Calculated properties

| crystal | symmetry | system | method | remark | result |
|---|---|---|---|---|---|
| tetragonal ZnEuSbF | P4/nmm | - | r²SCAN | - | percent change in lattice parameter a per 1% change in volume 0.24; % change in c per 1% change in cell volume 0.53 |
| monoclinic Bi2Sr6AsI3 | C2/m | - | r2SCAN+rVV10 | - | electric field gradient (EFG) Vzz at bismuth nuclei 12.8 ×10²¹ V/m²; bismuth electric field gradient (EFG) asymmetry parameter 0.00; modulus of the bismuth nuclear quadrupole coupling e²Qq/h 130 MHz; frequency of the uppermost Bi NQR line 21.7 MHz; electric field gradient (EFG) Vzz at arsenic nuclei 3.89 ×10²¹ V/m²; arsenic electric field gradient (EFG) asymmetry parameter 0.00 |
| ferroelectric orthorhombic hafnia | - | Sr-Sr pair (Sr(Hf)–Sr(Hf)) | HSE06 | - | E(0/-1) - E_VBM 0.92 eV; E_CBM - E(0/-1) 5.17 eV; E(-1/-2) - E_VBM 1.14 eV; E_CBM - E(-1/-2) 4.94 eV; E(-2/-4) - E_VBM 1.77 eV; E_CBM - E(-2/-4) 4.32 eV |
| rhombohedral Al3Co2Fe3 | R3m | at a pressure of 3 GPa | AM05 | - | electronic DOS in a window of about ±0.2 eV centered on the Fermi energy 0.717 states/eV per atom; spin polarization near EF 33.06 %; maximum atom-resolved spin moment 2.416 Bohr magnetons |
| glassy Zn0.48Sn0.32Si0.2O1.52 | - | - | r2SCAN with HSE06's shift | a learned potential made the glass | refractive index at 633 nm 1.922 |
| rutile stannic oxide | - | Cl(i) migration, 1+ charge state | HSE06 | - | migration barrier along [0 0 1] 0.74 eV |
| trigonal Co(BrO4)2·6H2O | P-3m1 | - | r2SCAN+rVV10 | - | K0 23 GPa |
| trigonal NbSnTiO6 | P-31c | - | r2SCAN+U | - | spectral reflectance R(λ) at 450 nm 11 %; spectral reflectance R(λ) at 550 nm 9 %; spectral reflectance R(λ) at 633 nm 9 %; spectral reflectance R(λ) at 650 nm 9 % |